When As2 Cs1 K1 Mg2 (space group P4mm) is calculated with HSE06, the calculated electronic band gap is 1.81 eV.